Simulation summary

We ran SevenNet-l3i5 (machine-learned potential) on Ge₂ZrSiO₆ in Amm2 and found that its unit cell volume is 263.3 Å³ and its number of atoms in the cell is 20.